SrAl2O4 [P21], Cr on Al's site, site 2a at 0.22 0.32 0.71 by r2SCAN with HSE06 band edges → unpaired-electron count n_unp at a net charge of +3 0.00, unpaired-electron count n_unp at a net charge of +2 1, unpaired-electron count n_unp at a net charge of +1 2, unpaired-electron count n_unp at a net charge of 0 3, unpaired-electron count n_unp at a net charge of -1 4
SrZrO3 [Pnma], N on O's site, site 8d at 0.21 0.54 0.71 by r2SCAN with HSE06 band edges (remark: further charges may be stable) → unpaired-electron count n_unp at a net charge of +2 1, unpaired-electron count n_unp at a net charge of 0 1, unpaired-electron count n_unp at a net charge of -1 0.00
Cu2MgSiSe2S2 [Fmm2], V on Mg's site by r2SCAN with HSE06 band edges (remark: further charges may be stable) → unpaired-electron count n_unp at a net charge of +1 2, unpaired-electron count n_unp at a net charge of 0 3, unpaired-electron count n_unp at a net charge of -1 4
laurionite-type barium hydroxide iodide, I_O defect by r2SCAN+rVV10 with HSE06 band edges → unpaired-electron count n_unp at a net charge of +1 0.00, unpaired-electron count n_unp at a net charge of 0 1, unpaired-electron count n_unp at a net charge of -1 0.00
garnet-type Ca3Zn3Te2O12, V_Zn defect by r2SCAN with HSE06 band edges → unpaired-electron count n_unp at a net charge of +4 0.00, unpaired-electron count n_unp at a net charge of +2 0.00, unpaired-electron count n_unp at a net charge of +1 1, unpaired-electron count n_unp at a net charge of 0 0.00, unpaired-electron count n_unp at a net charge of -1 1, unpaired-electron count n_unp at a net charge of -2 0.00
Ag1 Cd1 In1 S3 [Cm], V_In defect by r2SCAN+rVV10 with HSE06 band edges (remark: further charges may be stable) → unpaired-electron count n_unp at a net charge of +1 0.00, unpaired-electron count n_unp at a net charge of -1 0.00, unpaired-electron count n_unp at a net charge of -2 1
Cd1 Se5 Zn4 [R3m], Se_Cd defect by r2SCAN with HSE06 band edges → unpaired-electron count n_unp at a net charge of +2 0.00, unpaired-electron count n_unp at a net charge of +1 1, unpaired-electron count n_unp at a net charge of 0 0.00, unpaired-electron count n_unp at a net charge of -2 0.00
rhombohedral barium titanium oxide, Cr_i defect by r2SCAN with HSE06 band edges (remark: further charges may be stable) → unpaired-electron count n_unp at a net charge of +6 0.00, unpaired-electron count n_unp at a net charge of +5 1, unpaired-electron count n_unp at a net charge of +4 2, unpaired-electron count n_unp at a net charge of +3 3, unpaired-electron count n_unp at a net charge of +2 4
K2MgH4 [I4/mmm], Ba on K's site by r2SCAN with HSE06 band edges → unpaired-electron count n_unp at a net charge of +1 0.00, unpaired-electron count n_unp at a net charge of 0 1
Cd1 Hg1 Mg2 S4 [I-42m], H_i defect by r2SCAN with HSE06 band edges → unpaired-electron count n_unp at a net charge of +1 0.00, unpaired-electron count n_unp at a net charge of 0 1, unpaired-electron count n_unp at a net charge of -1 0.00
barium magnesium tetrafluoride (BaMgF4) [Cmc21], F_i defect by r2SCAN with HSE06 band edges → unpaired-electron count n_unp at a net charge of +1 0.00, unpaired-electron count n_unp at a net charge of 0 1, unpaired-electron count n_unp at a net charge of -1 0.00
Al2 Cu2 S3 Se1 [C2], Cu_Al defect by r2SCAN with HSE06 band edges → unpaired-electron count n_unp at a net charge of 0 0.00, unpaired-electron count n_unp at a net charge of -1 1, unpaired-electron count n_unp at a net charge of -2 0.00